Calculated properties

PBEsol run on PtCo₂Si₆ (space group Immm) finished: cell volume V = 245.4 Å³, number of formula units Z = 2
r2SCAN+D3(BJ) run on As₅P₃ (space group P1) finished: cell volume V (Z = 1) = 175.5 Å³, volume per atom = 21.94 Å³
PET-MAD-S 1.6 (machine-learned potential) run on Ag₂HgSiS₂Se₂ (space group C2) finished: cell volume V (Z = 2) = 383.1 Å³
LDA run on WTaAl₆ (space group C2/m) finished: cell volume V = 237.6 Å³, number of formula units Z = 2
r²SCAN run on SrCuSb (space group P6₃/mmc) finished: cell volume V = 156.6 Å³, number of formula units Z = 2
r2SCAN+U run on CaCuO₂ (space group C2/m) finished: cell volume V = 97.12 Å³, number of atoms in the cell = 8
PBEsol run on Ti₅Nb (space group P-62m) finished: cell volume V = 101.6 Å³, number of atoms in the cell = 6, volume per atom = 16.93 Å³
r²SCAN run on In₃GaSe₄ (space group I-42m) finished: cell volume V (16 atoms) = 435.8 Å³, volume per atom = 27.23 Å³